At the PBEsol level, half-Heusler PtScSb (space group F-43m, cubic) shows a conventional cell volume (12 atoms) of 251.6 Å³ and a volume per atom of 20.97 Å³. At the r²SCAN+rVV10 level, CdY₅Si₆Te₁₈ (space group P321, trigonal) shows a conventional cell volume of 982.5 Å³ and a number of atoms in the cell of 30. According to r²SCAN+rVV10, rock-salt potassium bromide has a conventional cell volume of 280.3 Å³, a number of atoms in the cell of 8 and a volume per atom of 35.04 Å³. According to PBE+D3, distrontium cuprate (space group Immm, orthorhombic) has a conventional cell volume (12 atoms) of 177.8 Å³ and a volume per atom of 14.81 Å³. At the CHGNet 0.3.0 (machine-learned potential) level, AlIn₃N₄ (space group P3m1, trigonal) shows a conventional cell volume of 117.4 Å³, a number of formula units Z of 1 and a volume per atom of 14.67 Å³. According to PET-OMat-S (machine-learned potential), V₄Ti₂CN₅ (space group P3m1, trigonal) has a conventional cell volume of 109.0 Å³ and a number of formula units Z of 1. According to r²SCAN, Li₃NaGeO₄ (space group I4₁/a, tetragonal) has a conventional cell volume of 1544 Å³ and a number of atoms in the cell of 144. At the PBEsol level, Na₂H₂O (space group Cm, monoclinic) shows a conventional cell volume of 120.3 Å³ and a number of atoms in the cell of 10. According to r²SCAN, Co₂FeMn (space group Fm-3m, cubic) has a conventional cell volume (Z = 4) of 184.0 Å³. At the PBEsol level, Cu₅ZrSb (space group P4/mmm, tetragonal) shows a conventional cell volume (Z = 1) of 110.5 Å³ and a volume per atom of 15.79 Å³. At the PBEsol level, zirconium mononitride (space group P-62m, hexagonal) shows a conventional cell volume (Z = 3) of 77.32 Å³. At the GFN1-xTB (tight binding) level, GeCSi₆ (space group Pm, monoclinic) shows a conventional cell volume (8 atoms) of 153.8 Å³ and a volume per atom of 19.22 Å³.